Calculated properties

Task: estimate the r2SCAN+U result for CeClF2 (Cmcm, orthorhombic).
Answer: effective density of valence states at 300 K 2.2e+21 per cm³, distance to the next valence band of its spin 0.00 eV and distance to the valence top of the other spin 2.10 eV

Task: estimate the r2SCAN meta-GGA result for cubic elpasolite Cs2NaGdF6.
Answer: effective density of valence states at 300 K 2.4e+21 per cm³, distance to the next valence band of its spin 0.00 eV and distance to the valence top of the other spin 0.78 eV